Calculated properties

According to MACE-MPA-0 (machine-learned potential), Pb₂Sn₂S₃Te [No. 8] has a unit-cell volume of 458.0 Å³ and a number of formula units Z of 2.
According to HSE, Al₂Se₂S [No. 1] has a unit-cell volume (10 atoms) of 243.2 Å³.
At the r²SCAN level, ordered Sn₀.₅Si₂.₅C [No. 25] shows a unit-cell volume (8 atoms) of 117.4 Å³.
At the r²SCAN+rVV10 level, (NH₄)₄Rh(NO₃)Cl₆ [No. 155] shows a unit-cell volume (hexagonal axes) of 989.5 Å³ and a number of formula units Z of 3.
According to r²SCAN+rVV10, TiHSeCl [No. 160] has a unit-cell volume (hexagonal axes, 12 atoms) of 188.8 Å³ and a volume per atom of 15.73 Å³.
According to r²SCAN+rVV10, NaBaHgBi [No. 216] has a unit-cell volume of 525.6 Å³ and a number of atoms in the cell of 16.
According to HSE, YAu₂Mg₂ [No. 139] has a unit-cell volume of 214.9 Å³, a number of formula units Z of 2 and a volume per atom of 21.49 Å³.
According to r²SCAN, Sc6Ge2SbS3 [C2/m] has a unit-cell volume of 485.0 Å³ and a number of atoms in the cell of 24.